Computed values

## trigonal TiBaTeO₆ (space group P312), electrons
r2SCAN with spin–orbit coupling results
largest ratio of power factor to scattering time at 300 K: 5.7 ×10¹⁰ W/(m K² s)
largest ratio of power factor to scattering time at 600 K: 14 ×10¹⁰ W/(m K² s)
largest ratio of power factor to scattering time at 900 K: 21 ×10¹⁰ W/(m K² s)

## monoclinic Sm₂TmIn₃Te₆ (samarium thulium indium telluride) (space group C2/m)
r2SCAN+rVV10 results
E_form: -1.1 eV/atom

## rhombohedral Li-Cu-Al compound Li₂CuAl₂ (space group R3̄m)
r2SCAN meta-GGA results
per-atom electron population of the occupied Cu(3d) states: 9.7
DOS-weighted average of E − EF over occupied Cu 3d states: -3.97 eV
per-atom electron population of the occupied Al(3p) states: 2.7
DOS-weighted average of E − EF over occupied Al 3p states: -3.18 eV

## Ti5CrMn6 (space group Immm), -3% uniaxial strain along [010]
r2SCAN meta-GGA results
cell volume per atom: 12 Å3/atom

## Rb2Pt(CN)4 (space group Imma), Ba on Rb's site, site 4e at 0 0.25 0.72, in equilibrium with the phases into which the crystal would decompose
r2SCAN with HSE06 band edges results
remark: further charges may be stable
defect formation energy E^f for a mid-gap Fermi level: -0.42 eV

## cubic Dy-Zn compound Dy₆Zn₂₃ (space group Fm3̄m)
r2SCAN meta-GGA results
Fermi-level DOS projected onto Dy 5d orbitals (per eV per Dy atom): 0.77
Fermi-level DOS projected onto Zn 3d orbitals (per eV per Zn atom): 0.008

## hexagonal Y₃InO (yttrium indium oxide) (space group P6₃/mmc)
r2SCAN meta-GGA results
unscreened intraband plasma energy: 2.72 eV
minimum principal-axis bare plasma energy ħω_p,min: 2.51 eV
lowest plasmon energy: 9.34 eV
αs (opaque sample): 51 %
fraction of daylight transmitted by a 10-nm-thick film: 37 %
width of the hyperbolic region: 0.00 eV

## triclinic C₂₈H₃₈Br₂Cu₂N₂P₂PtS₂ (space group P1̄)
HSE06 hybrid DFT results
calculated band gap: 3.3 eV